r²SCAN run on SrCu₂S₂ [No. 141] finished: energy separation between the two highest valence bands = 0.00 eV